First-principles data

- AlPbO3 [P-31m], +1% uniaxial strain along [11-20]: DFT-r2SCAN atomic volume 15 Å3/atom
- Nb3VMo4 [P4/mmm]: DFT-HSE06 atomic volume 16 Å3/atom